Computed values

* orthorhombic InS (Pnnm): DD-RSH-CAM with spin-orbit coupling calculated Eg^dir − Eg (DD-RSH-CAM) 0.59 eV
* Sc₂BiCsO₆ (R3̄, No. 148): DD-RSH-CAM with spin-orbit coupling calculated Eg^dir − Eg (DD-RSH-CAM) 0.22 eV
* TlAlSiO4 (P21/c): DD-RSH-CAM with spin-orbit coupling calculated Eg^dir − Eg (DD-RSH-CAM) 0.06 eV